compound  symmetry  case  method  defect emission peak energy [eV]  classical carrier capture barrier ΔE_b [eV]
Zn2GaPN4  No. 82  Si replacing N  r2SCAN, against HSE06's band edges  1.99  2.09